orthorhombic CuSbS2(001) with a cubic NaCl(100) overlayer was studied in r2SCAN+rVV10 with HSE06 band edges, where its valence offset (film less substrate) equals -2.49 eV and its conduction offset (film less substrate) equals 2.56 eV. orthorhombic Zr3N4(101) with a tetragonal SnO2(100) overlayer was studied in r2SCAN+rVV10 with HSE06 band edges, where its valence offset (film less substrate) equals -2.29 eV and its conduction offset (film less substrate) equals -1.39 eV. rhombohedral KPrS2(0001) with a tetragonal Ba2HfS4(001) overlayer was studied in r2SCAN+rVV10 with HSE06 band edges (remark: 4f levels left out), where its valence offset (film less substrate) equals -1.44 eV and its conduction offset (film less substrate) equals -2.89 eV. cubic MgSe(100) with a cubic SrTiO3(100) overlayer was studied in r2SCAN+rVV10 with HSE06 band edges, where its valence offset (film less substrate) equals -2.48 eV and its conduction offset (film less substrate) equals -1.69 eV. cubic BaO(100) with a zinc-blende BeTe(110) overlayer was studied in r2SCAN+rVV10 with HSE06 band edges, where its valence offset (film less substrate) equals -1.03 eV and its conduction offset (film less substrate) equals -1.87 eV. F-43m ErAuSn(100) on Pm-3m BaZrO3(100) was studied in r2SCAN+rVV10 with HSE06 band edges (remark: 4f levels left out), where its valence offset (film less substrate) equals 4.35 eV and its conduction offset (film less substrate) equals -0.30 eV. Within r2SCAN+rVV10 with HSE06 band edges, cubic Si(100) with a perovskite CaSnO3(001) overlayer, coincidence cell 4 is found to have a valence offset (film less substrate) of -3.39 eV and a conduction offset (film less substrate) of -0.295 eV. tetragonal BaSe3(100) with a cubic Si(110) overlayer, coincidence cell 4 was studied in r2SCAN+rVV10 with HSE06 band edges, where its valence offset (film less substrate) equals 0.893 eV and its conduction offset (film less substrate) equals 0.152 eV. chalcopyrite CuInTe2(001) with a cubic GaSb(100) overlayer, coincidence cell 2 was studied in r2SCAN+rVV10 with dielectric-dependent hybrid r2SCAN band edges (remark: not checked against measurements), where its valence offset (film less substrate) equals 0.00 eV and its conduction offset (film less substrate) equals -0.21 eV. I4/mmm KrF2(112) on Pm-3m CsCl(100) was studied in r2SCAN+rVV10 with HSE06 band edges, where its valence offset (film less substrate) equals -2.31 eV and its conduction offset (film less substrate) equals -4.26 eV. tetragonal PtS(110) with a cubic CdTe(110) overlayer was studied in r2SCAN+rVV10 with HSE06 band edges, where its valence offset (film less substrate) equals 0.171 eV and its conduction offset (film less substrate) equals -0.104 eV. cubic CdS(110) with a tetragonal ZnSnAs2(110) overlayer was studied in r2SCAN+rVV10 (remark: not checked against measurements), where its valence offset (film less substrate) equals 1.28 eV and its conduction offset (film less substrate) equals 0.04 eV. orthorhombic Bi2S3(100) with a rhombohedral Bi2Se3(0001) overlayer was studied in r2SCAN+rVV10 with HSE06 band edges, where its valence offset (film less substrate) equals 0.269 eV and its conduction offset (film less substrate) equals -1.14 eV. Within r2SCAN+rVV10 with HSE06 band edges, rhombohedral Al2O3(0001) with a triclinic In4Sn3O12(001) overlayer is found to have a valence offset (film less substrate) of -0.18 eV and a conduction offset (film less substrate) of -5.59 eV. Pnma LaInO3(110) on Cm AlGa3N4(010) [wurtzite (11-20)] was studied in r2SCAN+rVV10 with HSE06 band edges, where its valence offset (film less substrate) equals -0.67 eV and its conduction offset (film less substrate) equals -0.05 eV. cubic Si(110) with a Th3P4-type Th3Sb4(110) overlayer was studied in r2SCAN+rVV10 with HSE06 band edges, where its valence offset (film less substrate) equals 0.244 eV and its conduction offset (film less substrate) equals -0.736 eV. Within r2SCAN+rVV10 with HSE06 band edges, cubic BaS(100) with a rock-salt NaI(100) overlayer, coincidence cell 2 is found to have a valence offset (film less substrate) of -0.972 eV and a conduction offset (film less substrate) of 0.431 eV. cubic CsPbCl3(110) with a cubic KBr(110) overlayer was studied in r2SCAN+rVV10 with HSE06 band edges, where its valence offset (film less substrate) equals -1.63 eV and its conduction offset (film less substrate) equals 2.33 eV. Within r2SCAN+rVV10 with HSE06 band edges, hexagonal MgTe(11-20) with an orthorhombic Gd3GaO6(110) overlayer (remark: 4f levels left out) is found to have a valence offset (film less substrate) of -1.58 eV and a conduction offset (film less substrate) of 0.634 eV. Within r2SCAN+rVV10 with HSE06 band edges, orthorhombic GeSe(100) with a cubic CaSe(100) overlayer is found to have a valence offset (film less substrate) of -0.48 eV and a conduction offset (film less substrate) of 1.04 eV. P-4m2 Si3Ge(112) [diamond structure (110)] on P-4m2 AlGaAs2(112) [zincblende (110)] was studied in r2SCAN+rVV10 with HSE06 band edges, where its valence offset (film less substrate) equals 0.332 eV and its conduction offset (film less substrate) equals -0.593 eV. Within r2SCAN+rVV10 with HSE06 band edges, cubic AlAs(100) with a tetragonal ThOSe(001) overlayer is found to have a valence offset (film less substrate) of -1.04 eV and a conduction offset (film less substrate) of -1.70 eV. Within r2SCAN+rVV10 with HSE06 band edges, Fm-3m Li2S(110) on Aem2 Bi2TeO5(100) is found to have a valence offset (film less substrate) of 0.739 eV and a conduction offset (film less substrate) of 1.98 eV. Within r2SCAN+rVV10 with HSE06 band edges, rhombohedral TlBiS2(10-14) with a cubic PbTiO3(110) overlayer, coincidence cell 2 is found to have a valence offset (film less substrate) of -2.00 eV and a conduction offset (film less substrate) of 0.309 eV. Within r2SCAN+rVV10 with HSE06 band edges, trigonal Hf2N2S(0001) with an orthorhombic MoO3(100) overlayer is found to have a valence offset (film less substrate) of -2.13 eV and a conduction offset (film less substrate) of -0.679 eV. Within r2SCAN+rVV10 with HSE06 band edges, Pnma SnS(100) on Pm-3m SrTiO3(110) is found to have a valence offset (film less substrate) of 2.57 eV and a conduction offset (film less substrate) of 0.463 eV. Fm-3m NaF(100) on F-43m TmNiSb(100) was studied in r2SCAN+rVV10 with HSE06 band edges (remark: 4f levels left out), where its valence offset (film less substrate) equals -6.92 eV and its conduction offset (film less substrate) equals 1.53 eV. Within r2SCAN+rVV10 with HSE06 band edges, tetragonal CuAlSe2(101) with a rock-salt LiI(110) overlayer is found to have a valence offset (film less substrate) of -1.45 eV and a conduction offset (film less substrate) of 1.20 eV. hexagonal BaAgP(11-20) with a trigonal CaI2(0001) overlayer, coincidence cell 2 was studied in r2SCAN+rVV10 with HSE06 band edges, where its valence offset (film less substrate) equals -3.55 eV and its conduction offset (film less substrate) equals -0.00999 eV. Within r2SCAN+rVV10 with HSE06 band edges, perovskite GdGaO3(001) with a cubic GaP(110) overlayer (remark: 4f levels left out) is found to have a valence offset (film less substrate) of 2.89 eV and a conduction offset (film less substrate) of -0.726 eV. Fm-3m NaI(100) on P21/c La2SiO5(010) was studied in r2SCAN+rVV10 with HSE06 band edges, where its valence offset (film less substrate) equals 1.73 eV and its conduction offset (film less substrate) equals -0.04 eV. Within r2SCAN+rVV10 with HSE06 band edges, P-4m2 Ga2AsP(100) [zincblende (110)] on C2/m Al2O3(100) is found to have a valence offset (film less substrate) of 2.78 eV and a conduction offset (film less substrate) of -2.10 eV.